Calculated properties

Al2AsP [P-4m2]
functional: PBE0
remark: doubtful: it includes the strain energy of another functional's geometry
energy of mixing from AlAs and AlP in the F-43m structure: 8.515 meV/atom